Simulation summary

tetragonal MnRh5In4 [P4/mmm] was studied in DFT-PBEsol, where its cell volume equals 156.8 Å³ and its number of formula units Z equals 1.